Magnéli phase V5O9 (P-1)
functional: HSE06, harmonic
HSE06 vibrational entropy S_vib at 298 K: 210 J/(mol K)
upper edge divided by lower edge of the lowest-frequency gap in the HSE06 phonon spectrum (set to 1 without a gap): 1
maximum HSE06 phonon frequency at Γ (no NAC): 863 cm⁻¹
minimum phonon frequency ω_min from the HSE06 hybrid functional (negative if imaginary, otherwise 0): 0 cm⁻¹
lowest zone-center optical phonon frequency (HSE06, imaginary shown as negative): 153 cm⁻¹
average vibrational frequency calculated with the HSE06 hybrid functional: 409 cm⁻¹
measured: standard entropy 258.74 J/(mol K) (298 K)

Mg2CdO3 (P-3m1)
functional: DFT (PBEsol)
lowest optical-branch frequency at the BZ center (negative for an imaginary mode): 127.0 cm⁻¹
coefficient of linear expansion at 300 K averaged over the three principal axes: 11.70 ppm/°C
linear thermal expansion coefficient perpendicular to the c axis at 300 K: 12.06 ppm/°C
c-axis coefficient of thermal expansion (CTE) at 300 K: 10.98 ppm/°C
thermodynamic Grüneisen parameter γ_th at 300 K: 1.691
isobaric heat capacity C_p at T = 300 K: 123.24 J/(mol K)

tetragonal Ca1 Co2 Sn2 (I4/mmm), (100) surface, 8.3 Å thick film
functional: PBEsol+DMFT
Sommerfeld parameter γ: 61.30 mJ/(mol K²)

trigonal Sb1 Se2 (P-3m1)
functional: a learned potential, harmonic, on a structure that the potential relaxed and DFT didn't
first phononic band gap edge ratio from a machine-learned interatomic potential (upper/lower, 1 when there is no gap): 1.07
ZPE (MLIP): 21.5 meV/atom
S_vib (298 K, MLIP): 127.5 J/(mol K)